First-principles data

| crystal | space group | system | functional | remark | Franck–Condon shift for hole capture at charge -1 [eV] | emission FWHM at room temperature for hole capture in charge state -1 [eV] |
|---|---|---|---|---|---|---|
| Cu2O | Pn-3m | interstitial O | r2SCAN with HSE06 band edges | further charges may be stable | 0.05 | 0.12 |